DFT results

crystal & space group & case & functional & remark & result \\
\hline
RhZn2Al6 & P-62m, hexagonal & - & GGA-PBEsol & without LO-TO splitting & highest optical phonon frequency at Γ 315 1/cm \\
BaCdSbH & P4/nmm, tetragonal & - & r2SCAN+rVV10 & - & ρ 6.19 g/cm³; energy relative to competing phases 45 meV atom⁻¹; energy of cohesion 2.90 eV atom⁻¹ \\
YCoRh2B & P4/mmm, tetragonal & - & r²SCAN & - & B 2p PDOS per atom integrated over occupied states 2.5; occupied B 2p band centre relative to E_F -4.50 eV \\
NbW & Cmmm, orthorhombic & under 5 GPa & GGA-PBEsol & - & λ 0.264; electronic mean free path at T = 300 K 17.28 nm \\
Ga8P2As5Sb & Pm & Al substituting for Ga (site 5 of 8), 1 in 16 & r²SCAN & - & substitution energy E_sub -0.34 eV \\
C2H8CuMoN2O4 & P21/c, monoclinic & - & HSE & - & theoretical bandgap 3.93 eV \\
Ni(001) on a BaF2(110) substrate & - & - & r2SCAN+rVV10 & this method failed a lab check: a work of adhesion's change between two substrates & work of separation 0.59 J/m²; effective work of adhesion min(W_sep, 2γ_metal) 0.59 J/m²; contact angle 143 deg \\
BaGa4Ge3 & P4/mmm, tetragonal & - & r²SCAN & - & wavelength at the reflectance minimum 540 nm; reflectance at the local minimum of the reflection spectrum 61 % \\
CuAl0.875Ga0.125S2 & I-42d & random alloy & r²SCAN & - & ΔH_f -0.94 eV atom⁻¹ \\
amorphous TeO2 & - & S on O's site, mean over sites & HSE & this method missed its lab check; a learned potential made the glass; only 2 of 6 sites gave a value & vertical trap level above the valence band edge for q = +1 → +2 0.21 eV; vertical CTL (+1 → +2) depth from the CBM 3.70 eV \\
YRhCuGe2 & I-4m2, tetragonal & - & r²SCAN & - & Ge 4s PDOS per atom integrated over occupied states 1.3; occupied Ge 4s band centre relative to E_F -9.47 eV; Ge 4p PDOS per atom integrated over occupied states 3.0; occupied Ge 4p band centre relative to E_F -3.63 eV \\
BN & P-6m2, hexagonal & mobile electrons & HSE06+SOC & - & thermoelectric power at 900 K and a carrier density of 1e+18 cm⁻³ -797 μV K⁻¹; thermoelectric power at 900 K and a carrier density of 1e+19 cm⁻³ -599 μV K⁻¹; thermoelectric power at 900 K and a carrier density of 1e+20 cm⁻³ -401 μV K⁻¹; thermoelectric power at 900 K and a carrier density of 1e+21 cm⁻³ -211 μV K⁻¹ \\